First-principles data

With r2SCAN, we obtain for BaHf2N3 (Immm) a g(EF) of 0.26 per eV per atom.
Calculations on Sc4HfTiIn6 (I4/mmm) with PET-OMat-S (machine-learned potential) yield a lowest zone-center optical phonon frequency (negative if imaginary) of 62.78 cm^-1.
Calculations on LaUPu2O8 (Pmmm) with r2SCAN+U yield a U 5f electron count per atom (filled states) of 2.5, a U 5f-band center vs. VBM (occupied states) of -1.93 eV, a Pu 6d electron count per atom (filled states) of 1.3, a Pu 6d-band center vs. VBM (occupied states) of -4.09 eV, a Pu 5f electron count per atom (filled states) of 4.7 and a Pu 5f-band center vs. VBM (occupied states) of -2.05 eV.
With r2SCAN, we obtain for Y3Au2Ga (P4/mmm) a D(EF) with spin-orbit interaction of 0.53 per eV per atom.
With r2SCAN+rVV10, we obtain for Ni3Te2 (P2_1/m) a total magnetic moment per atom of 0.06 μB per atom.
Calculations on K8OI3Br3 (R-3m) with r2SCAN+rVV10 shifted to the HSE06 gap yield a long-wavelength index of refraction of 1.60, a high-frequency relative permittivity of 2.57, a refractive index at 589 nm of 1.63, a Δn (long-wavelength limit) of 0.007, a birefringence at 589 nm of 0.008 and an Abbe number of 28.
Calculations on Al2CS (P-3m1) (temperature: 900, bands: hse06, carriers: holes, doping: 19) with perturbation theory (r2SCAN) yield an electronic relative permittivity εel provided to AMSET of 5.3.
With r2SCAN+U, we obtain for Ce4ReBr5 (C2/m) a mean Bader basin volume V_Bader of Ce of 23.9 Å³, a mean Bader basin volume V_Bader of Re of 35.2 Å³ and a mean Bader basin volume V_Bader of Br of 40.9 Å³.